According to DFT (r2SCAN), D019 Mn<sub>3</sub>Ga has a net magnetic moment of 3.83 μB/formula unit. At the r2SCAN+rVV10 level, Na<sub>2</sub>DyCl<sub>5</sub> (space group Pnma, orthorhombic) (remark: 4f moments left out) shows a net magnetic moment of 0.00 μB/formula unit. At the hybrid DFT (HSE06) level, MnCo<sub>4</sub>Ge<sub>6</sub> (space group I-42m, tetragonal) shows a net magnetic moment of 5.52 μB/formula unit. At the DFT (r2SCAN) level, ScNi<sub>4</sub>Al (space group P4/mmm, tetragonal) shows a net magnetic moment of 0.00 μB/formula unit. At the DFT (r2SCAN) level, GaMoO2 (space group P2/c) shows a net magnetic moment of 0.00 μB/formula unit. At the DFT (r2SCAN) level, FePt<sub>2</sub>Cd (space group I4/mmm, tetragonal) shows a net magnetic moment of 3.95 μB/formula unit. At the r2SCAN+U level, CoMn<sub>2</sub>WO<sub>6</sub> (space group P-1, triclinic) shows a net magnetic moment of 0.00 μB/formula unit. According to PBE+U, GdCoGe (space group Pnma, orthorhombic) (remark: other calculations of this phase find no net moment) has a net magnetic moment of 7.1 μB/formula unit. At the DFT (r2SCAN) level, Heusler YAu<sub>2</sub>In (space group Fm-3m, cubic) shows a net magnetic moment of 0.00 μB/formula unit. At the DFT (r2SCAN) level, MgBeS<sub>4</sub> (space group P2<sub>1</sub>/c, monoclinic) shows a net magnetic moment of 0.00 μB/formula unit. According to hybrid DFT (HSE06), RhNaF6 (space group R-3, no. 148) (remark: other calculations of this phase find no net moment) has a net magnetic moment of 2.0 μB/formula unit. According to DFT (r2SCAN), Sr<sub>2</sub>ScF<sub>7</sub> (space group P2<sub>1</sub>/c, monoclinic) has a net magnetic moment of 0.00 μB/formula unit. At the r2SCAN+U+rVV10 level, Cr<sub>5</sub>Si<sub>2</sub>O<sub>12</sub> (space group P-1, triclinic) shows a net magnetic moment of 0.00 μB/formula unit. According to PBEsol+SOC, RuCo2Ni3Al6 (space group Pmm2) (remark: another spin order may be lower) has a net magnetic moment of 0.72 μB/formula unit. At the hybrid DFT (HSE06) level, Ag16Ga8AlB7Se32 (space group I-4) shows a net magnetic moment of 0.00 μB/formula unit. According to r2SCAN+rVV10, Pb<sub>2</sub>(HF<sub>2</sub>)(PF<sub>6</sub>)F<sub>2</sub> (space group P-1, triclinic) has a net magnetic moment of 0.00 μB/formula unit. At the r2SCAN+rVV10 level, PbBi2HgTe4 (space group R-3m) shows a net magnetic moment of 0.00 μB/formula unit. At the r2SCAN+rVV10 level, FeBrCl<sub>2</sub> (space group Pnnm, orthorhombic) shows a net magnetic moment of 0.00 μB/formula unit. At the DFT (r2SCAN) level, Zn3Fe2SiS8 (space group P-4) shows a net magnetic moment of 0.00 μB/formula unit. According to hybrid DFT (HSE06), MoBr2Cl2 (space group C2/m) (remark: other calculations of this phase find no net moment) has a net magnetic moment of 1.0 μB/formula unit. At the PBE+U level, V<sub>2</sub>MoO<sub>6</sub> (space group P2<sub>1</sub>/c, monoclinic) shows a net magnetic moment of 4.00 μB/formula unit. At the DFT (r2SCAN) level, SrCoCuP<sub>2</sub> (space group P4/nmm, tetragonal) shows a net magnetic moment of 0.61 μB/formula unit. At the DFT (PBE) level, CrMoI<sub>6</sub> (space group Fdd2, orthorhombic) shows a net magnetic moment of 6.0 μB/formula unit. At the DFT (r2SCAN) level, ZrBe<sub>4</sub>C<sub>3</sub> (space group R-3m, rhombohedral) shows a net magnetic moment of 0.00 μB/formula unit.